First-principles data

hexagonal HfN3NbZr in P63mc, #186
functional: LDA
unit cell volume: 131.7 Å³
number of formula units Z: 2

orthorhombic Co2Ge3Ni2SiV4 in Fmm2, #42
functional: PBE
conventional cell volume: 673.9 Å³
number of formula units Z: 4
volume per atom: 14.04 Å³

trigonal Au5Cs2In8 in P-3m1, #164
functional: r2SCAN
volume of the unit cell: 447.1 Å³
number of atoms in the cell: 15

rhombohedral BiH6V in R-3, #148
functional: PBEsol
volume of the conventional unit cell (hexagonal axes): 240.0 Å³
number of atoms in the cell: 24

cubic GaLi2Pd in F-43m, #216
functional: rSCAN
volume of the conventional unit cell: 221.2 Å³
number of atoms in the cell: 16

wurtzite CdSe in P63mc
functional: PBE
unit-cell volume: 118.3 Å³
number of formula units Z: 2

tetragonal PbS2 (lead(IV) sulfide) in I4/mcm, #140
functional: HSE06
cell volume: 284.5 Å³
number of formula units Z: 4

tetragonal PbSe2 (lead diselenide) in I4/mcm, #140
functional: LDA
volume of the conventional unit cell (12 atoms): 305.8 Å³

tetragonal ordered PbSe0.8Te0.2 in I4/mmm, #139
functional: PET-OMat-S (machine-learned potential)
volume of the conventional unit cell (20 atoms): 623.8 Å³

t-hafnium oxide
functional: SevenNet-l3i5+D3(BJ) (machine-learned potential)
conventional cell volume: 66.15 Å³
number of formula units Z: 2

monoclinic In14MgO24Ru in C2, #5
functional: r2SCAN
conventional cell volume (80 atoms): 1028 Å³
volume per atom: 12.85 Å³

cubic Ta (tantalum) in Fd-3m, #227
functional: spline MEAM (force field)
unit cell volume (24 atoms): 456.1 Å³

cubic ordered CdTe0.75S0.25 in P-43m, #215
functional: SCAN
volume of the unit cell: 258.2 Å³
number of atoms in the cell: 8

cubic MgO6Sn2Te in Fm-3m, #225
functional: SevenNet-l3i5 (machine-learned potential)
conventional cell volume (Z = 4): 512.8 Å³

orthorhombic AsAu3Sn4 in Cmmm, #65
functional: r2SCAN
volume of the conventional unit cell (16 atoms): 370.2 Å³

tetragonal InN2Sc in P4/mmm, #123
functional: PBE
volume of the conventional unit cell: 50.02 Å³
number of formula units Z: 1
volume per atom: 12.50 Å³

tetragonal ClO4ScY2 in P4/mmm, #123
functional: SevenNet-0 (machine-learned potential)
volume of the unit cell: 129.3 Å³
number of atoms in the cell: 8

tetragonal Hg5Se7Zn2 in I-4m2, #119
functional: Stillinger-Weber (force field)
unit cell volume: 741.7 Å³
number of atoms in the cell: 28

tetragonal In4NSb3 in P-4m2, #115
functional: PBEsol
cell volume: 229.3 Å³
number of atoms in the cell: 8

monoclinic CdNb2O6 (cadmium metaniobate) in C2/m, #12
functional: LDA
cell volume V (Z = 2): 230.6 Å³
volume per atom: 12.81 Å³

monoclinic C24HgO48Sn11 in C2, #5
functional: r2SCAN+rVV10
cell volume (168 atoms): 2214 Å³
volume per atom: 13.18 Å³

orthorhombic AlCCo2Y in Cmcm, #63
functional: r2SCAN+rVV10
unit-cell volume (20 atoms): 269.7 Å³

monoclinic PbSSe2TeZn3 in Cm, #8
functional: r2SCAN
unit-cell volume: 413.3 Å³
number of formula units Z: 2
volume per atom: 25.83 Å³

tetragonal Cd3Pd20Zn in I4/mmm, #139
functional: MACE-MPA-0 (machine-learned potential)
volume of the conventional unit cell: 762.6 Å³
number of formula units Z: 2